Simulation summary

F5Fr2NbO (space group I4mm) by r2SCAN → energy above hull 0.0 meV/atom, density 5.22 g/cm³, formation energy with spin-orbit coupling -3.220 eV/atom
HgCdCl2 (space group R-3m) by r2SCAN+rVV10 → energy above hull 77 meV/atom, cohesive energy 2.17 eV/atom, density 5.76 g/cm³, formation energy with spin-orbit coupling -0.972 eV/atom
N6NpRb3Th2 (space group C2/m) by r2SCAN → energy above hull 67 meV/atom, cohesive energy 4.99 eV/atom, density 7.47 g/cm³, formation energy with spin-orbit coupling -1.079 eV/atom
Mg2O4Pd (space group Cmmm) by r2SCAN → energy above hull 0.0 meV/atom, cohesive energy 4.65 eV/atom, density 4.80 g/cm³
Br5Fr3Zn (space group I4/mcm) by r2SCAN+rVV10 → energy above hull 2 meV/atom, density 5.30 g/cm³, formation energy with spin-orbit coupling -1.722 eV/atom
Cu2GeHgS3Te (space group Cm) by r2SCAN → energy above hull 73 meV/atom, cohesive energy 3.20 eV/atom, density 5.91 g/cm³, formation energy with spin-orbit coupling -0.293 eV/atom
BrMgO2Sb (space group P21/m) by r2SCAN+rVV10 → energy above hull 34 meV/atom, cohesive energy 4.23 eV/atom, density 4.92 g/cm³, formation energy with spin-orbit coupling -1.861 eV/atom
Cu4Dy4K2S9 (space group C2/m) by r2SCAN (remark: 4f levels left out) → energy above hull 2 meV/atom, density 5.26 g/cm³
SrIr2P2 (space group P3221) by r2SCAN → energy above hull 0.0 meV/atom, cohesive energy 5.60 eV/atom, density 9.54 g/cm³, formation energy with spin-orbit coupling -1.016 eV/atom
vanadium(II) iodide (space group R-3m) by r2SCAN+U+rVV10 → energy above hull 0.0 meV/atom, density 5.17 g/cm³, formation energy with spin-orbit coupling -0.755 eV/atom; vs lab value: VI2 (hexagonal, P-3m1): formation enthalpy = -263.59 kJ/mol, or -0.91064 eV/atom (298 K); VI2 (β): density = 5.25 g/cm³
Cl5CsNaY (space group C2/c) by r2SCAN+rVV10 → energy above hull 69 meV/atom, cohesive energy 4.07 eV/atom, density 2.71 g/cm³
CaCl6H2 (space group C2/c) by r2SCAN+rVV10 → energy above hull 54 meV/atom, cohesive energy 2.85 eV/atom, density 1.88 g/cm³
C24H32O5 (space group P1) by r2SCAN+rVV10 → energy above hull 167 meV/atom, cohesive energy 4.70 eV/atom, density 1.27 g/cm³
CdCl5K2Na (space group Cmc21) by r2SCAN+rVV10 → energy above hull 44 meV/atom, cohesive energy 3.16 eV/atom, density 2.72 g/cm³
Sr2NiZrO6 (space group Fm-3m) by r2SCAN+U → energy above hull 53 meV/atom, density 5.80 g/cm³
Pb3HgO3 (space group R-3) by r2SCAN+rVV10 → energy above hull 96 meV/atom, cohesive energy 3.65 eV/atom, density 8.74 g/cm³, formation energy with spin-orbit coupling -0.886 eV/atom